Simulation summary

Crystal & Symmetry & System & Method & Remark & Result \\
\hline
zircon-type scandium arsenate & - & oxygen vacancy (V_{O}) & DD-RSH-CAM & further charges may be stable & transition level above valence band (+2/0) 3.55 eV; transition level below conduction band (+2/0) 4.13 eV \\
Ag2 Ca1 S4 W1 & #2 & - & DFT-r2SCAN & - & formation energy -1.0 eV per atom \\